| formula | space group | method | theoretical density [g cm⁻³] | energy above the convex hull of competing phases [meV atom⁻¹] | atomization energy per atom [eV atom⁻¹] |
|---|---|---|---|---|---|
| RbAl2F7 | P4/mmm | DFT-r2SCAN | 3.48 | 7 | 5.14 |